Computed values

BaMg$_3$TiN$_4$ [Cm, monoclinic], missing Ba atom (v$_{Ba}$); r²SCAN with HSE06 band edges; unpaired electrons (charge -1) 1; unpaired electrons (charge -2) 0.00
HgCdPo2 [Pnma]; HSE06+D3; volume 34.1 Å³/atom
WSi$_2$ on top of Si (111), with segregated Be; DFT-r2SCAN; interface energy 1.71 J/m²
ScNi$_2$Si [P6$_3$/mmc, hexagonal]; DFT-r2SCAN; unscreened plasma energy of free electrons 4.76 eV; least unscreened plasma energy over polarisations 2.97 eV; lowest plasmon 16.10 eV; sunlight absorbed by an opaque piece 44 %; daylight through a 10 nm film 36 %; width of hyperbolic range 0.10 eV
BaGaN [Cmcm, orthorhombic], (1 3 1) surface plane; DFT-r2SCAN; surface energy 0.61 J/m2
RbNdP$_4$O$_{12}$ [C2/c, monoclinic], T = 600 K; DFT-r2SCAN; lattice thermal conductivity (a) 0.98 W/(m K); lattice thermal conductivity (b) 0.95 W/(m K); lattice thermal conductivity (c) 0.87 W/(m K)
monolayer WSSe (S side down) on Mo(110); r²SCAN+rVV10; unrelaxed work of separation 1.588 J/m²; spacing 2.375 Å; work function of the contact 4.681 eV; change of vacuum level on adding the sheet -0.788 eV
C10H12O3 [P-1]; r²SCAN+rVV10; volume 8.7 Å³/atom
KGe3TaO9 [P-6c2]; DFT-r2SCAN; refractive indices for light polarised (across c) 1.705; refractive indices for light polarised (along c) 1.790
Ti$_4$TaIr$_3$ [I4/mmm, tetragonal]; HISS; density of states within about 0.2 eV of the Fermi level 0.162 states/eV per atom
I4/mmm HfH2(101) on I41/amd Sn(101), fit 4; r²SCAN+rVV10; work of separation 1.77 J/m²; shortest distance across 2.79 Å; contact potential -0.382 eV
Sc$_5$Mg$_2$Rh$_2$Ga [P4/mbm, tetragonal]; DFT-r2SCAN; electrons per atom (filled shells, Ga 4p) 2.8; band centre from the Fermi level (filled shells, Ga 4p) -1.92 eV
Sr2AuAs2 [C2/m]; r²SCAN+rVV10; reflectance (450 nm) 41 %; reflectance (550 nm) 38 %; reflectance (633 nm) 39 %; reflectance (650 nm) 39 %
Co$_2$(OH)$_3$Cl [C2/m, monoclinic], (1 1 0) surface plane, top layer a half layer of Co, then H; r²SCAN+U; moment within spheres of topmost atoms (Co) 2.47 μB
Pd$_2$MnSi [Cmcm, orthorhombic]; DFT-r2SCAN; quadrupole coupling size (Mn) 19.9 MHz; highest NQR line (Mn) 5.93 MHz; field gradient Vzz (Si) -2.59 ×10²¹ V/m²; field gradient's asymmetry (Si) 0.57
LuCu$_2$O$_4$ [I4$_1$/a, tetragonal]; vdW-DF2 (remark: doubtful: it includes the strain energy of another functional's geometry); formation energy -1.81 eV/atom